Simulation summary

EuNiGe3 (I4mm) by rSCAN → volume of the unit cell (10 atoms) 183.2 Å³, volume per atom 18.32 Å³
MgTiF6 (R-3, rhombohedral) by DFT-r2SCAN → volume of the unit cell (hexagonal axes, 24 atoms) 315.6 Å³, volume per atom 13.15 Å³
Ca2Cu3 (Immm, orthorhombic) by DFT-r2SCAN → volume of the unit cell (Z = 2) 198.0 Å³, volume per atom 19.80 Å³
HfZrSe4 (Pmmn, orthorhombic) by DFT-r2SCAN → volume of the unit cell 286.6 Å³, number of formula units Z 2
Sr3Hf2TiPt6 (Cmmm, orthorhombic) by DFT-PBEsol → volume of the unit cell 489.0 Å³, number of formula units Z 2
Ta5VCo10 (Immm, orthorhombic) by DFT-PBEsol → volume of the unit cell 398.0 Å³, number of atoms in the cell 32, volume per atom 12.44 Å³
Rb2YPd5As2 (Cmcm, orthorhombic) by DFT-r2SCAN → volume of the unit cell 906.0 Å³, number of atoms in the cell 40
SiGeO4 (C2221, orthorhombic) by DFT-PBEsol → volume of the unit cell 351.4 Å³, number of formula units Z 4
Y2OsPt3Si4 (P-4m2) by DFT-PBEsol → volume of the unit cell 166.6 Å³, number of formula units Z 1
NaNbNCl (P-6m2, hexagonal) by MACE-MPA-0 (machine-learned potential) → volume of the unit cell 115.1 Å³, number of formula units Z 2
Pd6NiAl2 (Fmmm, orthorhombic) by DFT-r2SCAN → volume of the unit cell (Z = 4) 505.3 Å³
Zr3Ag3In2 (Pmm2, orthorhombic) by PET-OMat-S (machine-learned potential) (remark: doubtful: it relaxed to a cell whose proportions differ from the given one's by over 8%) → volume of the unit cell 168.4 Å³, number of atoms in the cell 8, volume per atom 21.06 Å³
Cd4BeS5 (I-4, tetragonal) by DFT-HSE06 → volume of the unit cell 453.6 Å³, number of formula units Z 2
pararammelsbergite (NiAs2) by DFT-r2SCAN → volume of the unit cell 384.7 Å³, number of formula units Z 8
Rh2Pd3In6 (P4/mmm) by DFT-PBE → volume of the unit cell 207.4 Å³, number of atoms in the cell 11
Ca2Sn4Se3S3 (P2/m, monoclinic) by HISS → volume of the unit cell 309.9 Å³, number of formula units Z 1, volume per atom 25.83 Å³
Sn5Si (C2/m) by DFT-r2SCAN → volume of the unit cell (24 atoms) 775.7 Å³
Ni4AgCuSn2 (R-3m, rhombohedral) by DFT-PBEsol → volume of the unit cell (hexagonal axes) 323.5 Å³, number of atoms in the cell 24
LiIrTe2 (R-3m, rhombohedral) by DFT-r2SCAN → volume of the unit cell (hexagonal axes, Z = 3) 280.3 Å³
In3AlPAs3 (R3m, rhombohedral) by PET-OMAD-S (machine-learned potential) → volume of the unit cell (hexagonal axes) 627.2 Å³, number of formula units Z 3
NbMo2Se4Te2 (Cm, monoclinic) by rVV10 → volume of the unit cell 425.7 Å³, number of atoms in the cell 18
Na2YAsO4 (P2/m, monoclinic) by DFT-r2SCAN → volume of the unit cell 103.5 Å³, number of formula units Z 1, volume per atom 12.94 Å³
K2AgF3 (Immm) by DFT-r2SCAN → volume of the unit cell 207.0 Å³, number of formula units Z 2
TiNi2B4 (Immm, orthorhombic) by DFT-PBEsol → volume of the unit cell 113.4 Å³, number of atoms in the cell 14
Cu2CdSiSTe3 (Cm, monoclinic) by DFT-r2SCAN → volume of the unit cell (16 atoms) 408.6 Å³, volume per atom 25.54 Å³
Ag2Cu3AuI8 (C2, monoclinic) by SevenNet-l3i5 (machine-learned potential) → volume of the unit cell 1002 Å³, number of formula units Z 2, volume per atom 35.77 Å³
WCuAl4 (P4/mmm, tetragonal) by DFT-PBEsol → volume of the unit cell 101.6 Å³, number of formula units Z 1, volume per atom 16.93 Å³
RbCrO3F (Cc, monoclinic) by DFT-r2SCAN → volume of the unit cell 425.3 Å³, number of formula units Z 4
HgZn4Se3Te2 (Imm2, orthorhombic) by Stillinger-Weber (force field) → volume of the unit cell (20 atoms) 519.3 Å³
CaS2 (C2/c, monoclinic) by DFT (LDA) → volume of the unit cell 246.4 Å³, number of formula units Z 4, volume per atom 20.53 Å³
MoWSe4 (C2/m) by MACE-MPA-0+D3(BJ) (machine-learned potential) → volume of the unit cell 494.7 Å³, number of formula units Z 4
Na6SbBi (P-6m2) by MACE-MPA-0 (machine-learned potential) → volume of the unit cell (8 atoms) 243.4 Å³